1. orthorhombic Ca5Ge2Sb2 (Cmce), 121Sb nuclear gamma resonance (NGR) spectrum: r2SCAN+rVV10 Sb Mössbauer isomer shift with respect to InSb 1.22 mm/s, Sb Mössbauer quadrupole coupling constant e²qQ 1.08 mm/s, Sb-site Vzz -2.47 ×10²¹ V/m², EFG asymmetry (Sb) 0.56
2. monoclinic C10H11CrNO2 (P21/m): r2SCAN+rVV10 electron mass 5° off the c-axis 1.4 m0, effective electron mass in the b direction 4.7 m0, me* (5° from a*) 16 m0
3. tetragonal InGa4P2As3 (I-4m2): r2SCAN lattice parameter a 4.005 angstrom, cell parameter along the c axis 28.43 angstrom, density 4.955 g cm⁻³, avg. NN distance rNN 2.435 angstrom
4. monoclinic Ta3W (Cm): r2SCAN N(EF) 0.99 per eV per atom
5. monoclinic Mn2P2S7 (C2): r2SCAN AFM ordering temperature (TN) 69 K, magnetic transition temperature from mean-field theory (MFT) 161 K, Curie–Weiss temperature -191 K
6. monoclinic Rb2CaBe2Se4 (C2/m): r2SCAN+rVV10 shortest Be–Se distance 2.18 angstrom, shortest Ca–Se distance 2.86 angstrom, shortest Rb–Se distance 3.38 angstrom
7. Sr2(VO)3(SeO3)5 (Pnma): r2SCAN+rVV10 cohesive energy (Ec) 4.86 eV per atom
8. triclinic C12H23PSe (P-1): r2SCAN+rVV10 formation energy relative to the convex hull 48 meV/atom, cohesive energy (E_coh) 4.28 eV per atom, density 1.53 g cm⁻³
9. film of tetragonal niobium tetratelluride (100) on tetragonal CdZnTe2 (100) [zincblende (110)]: r2SCAN+rVV10 with HSE06 band edges (remark: this method failed a lab check: a barrier's change between two metals on one substrate) ΦBn 1.45 eV, ΦBp 0.08 eV
10. monoclinic Cr2VS4 (Cm): r2SCAN and HSE06 (remark: signs depend on the cell's orientation) piezoelectric coefficient e11 0.19 C m⁻², piezoelectric coefficient e12 0.00 C m⁻², piezoelectric coefficient e13 -0.32 C m⁻², piezoelectric coefficient e15 -0.38 C m⁻², piezoelectric coefficient e24 -0.14 C m⁻², piezoelectric coefficient e26 0.04 C m⁻²
11. β-Al2TiO5 (Cmcm): r2SCAN temperature coefficient of the valence band edge at room temperature (fixed lattice) 0.24 meV/K, fixed-lattice zero-point renormalisation of the valence band edge 281 meV, phonon-induced shift of the valence band top at room temperature in a fixed cell 311 meV
12. monoclinic Ca5Si2N6 (C2/m), Al substituting for Si, 4i site at (0.33, 0, 0.43): r2SCAN with HSE06 band edges (remark: further charges may be stable) photoluminescence linewidth at room temperature for recombination of a conduction-band electron with the defect in charge state 0 0.47 eV
13. orthorhombic YIrIn4 (Pmma): r2SCAN mean ε2 over 800–2500 nm (interband only, no Drude term) 35
14. tetragonal BaMg2Zr2O7 (I4/mmm): r2SCAN m*_DOS (electrons) 1.0 m0, CB effective density of states at room temperature 2.6e+19 cm^-3, energy separation to the next conduction band 0.02 eV, effective mass of holes 1.8 m0, valence-band density-of-states effective mass 4.2 m0, 300 K effective density of valence-band states NV 2.1e+20 cm^-3
15. trigonal Na2RaCoV2O8 (P-3): r2SCAN+U shortest V–O distance 1.69 angstrom, shortest Co–O distance 2.09 angstrom, shortest Na–O distance 2.38 angstrom, shortest Ra–O distance 2.87 angstrom
16. tetragonal MgV2Ir3 (P4/mmm): r2SCAN bulk resistivity times mean free path along the axis where the product is largest 18.6 ×10⁻¹⁶ Ω m²
17. K4Na2AsP (P-6m2): HSE06 density 2.027 g cm⁻³, avg. NN distance rNN 3.240 angstrom, lattice parameter a 5.278 angstrom, cell parameter along the c axis 10.47 angstrom, avg. NN distance at the P site (3 neighbors) 3.047 angstrom
18. (1 1 0)-oriented orthorhombic YRh3Si2 surface (Imma), outermost layer Rh, subsurface Y: r2SCAN work function Φ 3.63 eV
19. hexagonal MnIn2Al6 (P-62c): SevenNet-l3i5 (machine-learned potential) formation enthalpy 0.06 eV per atom
20. monoclinic C7H8Br3N (P21/c): HSE06 calculated energy gap 3.38 eV
21. CoNb4C2S4 (P2/m): r2SCAN calculated energy gap 0.00 eV
22. monoclinic CdPb4Se3Te2 (Cm): PBEsol (remark: without LO-TO splitting) highest phonon wavenumber at q = 0 (without LO–TO splitting) 131 1/cm
23. hexagonal La2Ni3Ge (P-6m2), (0001) plane strained biaxially by -0.5%: r2SCAN εzz (z normal to the (0001) plane) 0.491 %
24. Ca3Cr2O8 (C2): r2SCAN+U and HSE06 elastic stiffness constant C44 10.2 GPa, elastic stiffness constant C55 25.9 GPa, elastic stiffness constant C66 33.1 GPa, elastic stiffness constant C15 2.2 GPa, elastic stiffness constant C25 1.2 GPa, elastic stiffness constant C35 11.8 GPa